Calculated properties

tetragonal Rh₈V [I4/mmm, #139], at 6 GPa by TASK -> density of states within about 0.2 eV of the Fermi energy 0.953 states/eV per atom
trigonal Nb₄CSb₂P [P3̄m1, #164] by OFR2 -> density of states within about 0.2 eV of the Fermi energy 0.539 states/eV per atom